[LDA] PtCoFe in P63/mmc, no. 194: volume = 12.1 Å³/atom
[r2SCAN] LaCa2SrS4 in P2/m, no. 10: elastic constant (C11) = 114 GPa, elastic constant (C12) = 34.3 GPa, elastic constant (C13) = 41.3 GPa, elastic constant (C22) = 114 GPa, elastic constant (C23) = 44.6 GPa, elastic constant (C33) = 104 GPa
[r2SCAN with independent particles and HSE06's gap, at 589 nm] double perovskite AlSr2SbO6: birefringence at 589 nm, if that lies below the direct gap = 0.000, refractive index at 589 nm, if that lies below the direct gap = 1.88
[r2SCAN] L21 AlMnRh2: highest mode slope = 2.9 cm-1/GPa, highest mode Gruneisen parameter = 1.93, least Gruneisen parameter of modes from 50 cm-1 = 1.88, bulk modulus = 197 GPa